Task: estimate the r2SCAN result for Ca2Pt3Zn in R-3m.
Answer: colour CIELAB (L*) 77, colour CIELAB (a*) 3, colour CIELAB (b*) 1 and colour CIELAB (C*) 3